Calculated properties

With a photodiode's simulation (drift-diffusion, with HSE06's gap and AMSET on r2SCAN's bands), we obtain for Cd2(CN2)S (No. 115) (wavelength: 248, thickness: 2000, diameter: 50, bias: 3, gap: HSE06, bands: semilocal) a photodiode bandwidth of 1.59 GHz, a quantum efficiency at 248 nm of 100 %, a bandwidth-efficiency product of 1.59 GHz and a saturation current density of 63.0 A/cm².
With a photodiode's simulation (drift-diffusion, with HSE06's gap and AMSET on r2SCAN's bands), we obtain for InSbS3 (No. 62) a photodiode bandwidth of 10.71 GHz, a bandwidth-efficiency product of 10.67 GHz, a saturation current density of 4318.9 A/cm² and a quantum efficiency at 405 nm of 100 %.
With a photodiode's simulation (drift-diffusion, with HSE06's gap and carriers and r2SCAN+rVV10's spectrum), we obtain for 2H-WS2 (No. 194) (remark: for evenly absorbed light, since the calculation absorbs none) a photodiode bandwidth of 88.11 GHz and a saturation current density of 45061.9 A/cm².